DFT results

Sc3Si2N3O4 (No. 119); MACE-MPA-0 (machine-learned potential); cell volume V: 234.7 Å³; number of formula units Z: 2
MgO (Fm-3m); optB88-vdW; cell volume V (8 atoms): 77.41 Å³
rhombohedral Al4C3; DFT-r2SCAN; cell volume V (hexagonal axes, 21 atoms): 240.4 Å³; volume per atom: 11.45 Å³
CoAl3O6 (R3); DFT-r2SCAN; cell volume V (hexagonal axes, 30 atoms): 255.3 Å³
CuInW2O8 (No. 3); DFT-PBE; cell volume V (12 atoms): 144.7 Å³
LaPtPO (No. 194); r2SCAN+rVV10; cell volume V (Z = 4): 299.7 Å³
ordered Si0.5Sn0.5 (No. 24); DFT-PBEsol; cell volume V: 425.4 Å³; number of atoms in the cell: 16; volume per atom: 26.59 Å³
olivine-type Na2ZnCl4; r2SCAN+rVV10; cell volume V (Z = 4): 679.6 Å³